Computed values

r²SCAN gives Ba2PtGe (P21/m) an energy above the convex hull of 46 meV atom⁻¹, an E_coh per atom of 4.21 eV/atom, a N(EF) of 0.21 per eV per atom, an unenhanced Sommerfeld coefficient γ of 2.00 mJ/(mol K²), a calculated density of 7.08 g/cm³ and a ΔEf with SOC of -0.784 eV/atom.
r²SCAN predicts that orthorhombic HfMoMn (Imma, No. 74) has an energy above the convex hull of 44 meV atom⁻¹, an E_coh per atom of 5.21 eV/atom, a N(EF) of 0.61 per eV per atom, an unenhanced Sommerfeld coefficient γ of 4.29 mJ/(mol K²), a calculated density of 11.06 g/cm³ and a ΔEf with SOC of -0.138 eV/atom.
r2SCAN+rVV10 predicts that rhombohedral Sr3LaY3Te8 (R-3m, No. 166) has an energy above the convex hull of 41 meV atom⁻¹, an E_coh per atom of 4.68 eV/atom, a N(EF) of 0.32 per eV per atom, an unenhanced Sommerfeld coefficient γ of 11.4 mJ/(mol K²), a calculated density of 5.43 g/cm³ and a ΔEf with SOC of -1.799 eV/atom.
r²SCAN gives orthorhombic BaMgZnAl2 (Imm2, No. 44) an energy above the convex hull of 18 meV atom⁻¹, an E_coh per atom of 2.71 eV/atom, a N(EF) of 0.42 per eV per atom, an unenhanced Sommerfeld coefficient γ of 4.90 mJ/(mol K²) and a calculated density of 3.80 g/cm³.
r²SCAN gives cubic TiCoNiSi (F-43m, No. 216) an energy above the convex hull of 116 meV atom⁻¹, an E_coh per atom of 5.28 eV/atom, a N(EF) of 0.40 per eV per atom, an unenhanced Sommerfeld coefficient γ of 3.76 mJ/(mol K²) and a calculated density of 6.80 g/cm³.
r²SCAN gives Mg3NiAu4 (P4/mmm) an energy above the convex hull of 65 meV atom⁻¹, an E_coh per atom of 3.36 eV/atom, a N(EF) of 0.40 per eV per atom, an unenhanced Sommerfeld coefficient γ of 7.52 mJ/(mol K²), a calculated density of 11.57 g/cm³ and a ΔEf with SOC of -0.433 eV/atom.
r²SCAN predicts that CaCu6As2 (P4/mmm) has an energy above the convex hull of 46 meV atom⁻¹, an E_coh per atom of 3.75 eV/atom, a N(EF) of 0.28 per eV per atom, an unenhanced Sommerfeld coefficient γ of 6.03 mJ/(mol K²) and a calculated density of 6.94 g/cm³.
r²SCAN predicts that orthorhombic Sr3In2Sn9 (Immm, No. 71) has an energy above the convex hull of 126 meV atom⁻¹, an E_coh per atom of 3.10 eV/atom, a N(EF) of 0.44 per eV per atom, an unenhanced Sommerfeld coefficient γ of 14.4 mJ/(mol K²), a calculated density of 6.11 g/cm³ and a ΔEf with SOC of -0.274 eV/atom.